Mn3F8·12H2O [P-1] by r2SCAN+U+rVV10 → heat of formation -1.5 eV/atom
AgCaF4 [I4/mcm, No. 140] by r2SCAN → heat of formation -2.8 eV/atom
InNi2AgSb [P3m1, No. 156] by PBEsol → heat of formation -0.1 eV/atom
YBa5Te6 [C2/m, No. 12] by r2SCAN+rVV10 → heat of formation -2.0 eV/atom
NaSbO2F2 [P21/c, No. 14] by r2SCAN → heat of formation -2.3 eV/atom
FeK2CsH6 [I4/mmm, No. 139] by r2SCAN → heat of formation -0.2 eV/atom
AgSrAs [P63/mmc, No. 194] by r2SCAN → heat of formation -0.9 eV/atom
AlLuSi2 [P-3m1, No. 164] by rev-vdW-DF2 → heat of formation -0.4 eV/atom
Zn3BeTeS3 [R3m, No. 160] by r2SCAN+D4 → heat of formation -0.9 eV/atom
NbPuO4 [C2/c, No. 15] by r2SCAN → heat of formation -3.3 eV/atom
CdK3F6 [P21/c, No. 14] by r2SCAN → heat of formation -2.5 eV/atom
PdNiHf [Amm2, No. 38] by r2SCAN → heat of formation -0.6 eV/atom